Calculations on CeCo12B6 (space group R-3m) with r2SCAN + SOC yield an orbital moments (spins along c, Ce) of -0.253 μB and an orbital moments (spins along a, Ce) of -0.279 μB. Calculations on tetragonal intermetallic ZrTi2In4 (space group #139) with r2SCAN + SOC yield an orbital moments (spins along c, Zr) of -0.003 μB and an orbital moments (spins along a, Zr) of -0.002 μB.